With PBE, we obtain for Li4GeS2O2 (space group Cmcm) a mean distance from S to its 5 nearest neighbours of 2.386 Å.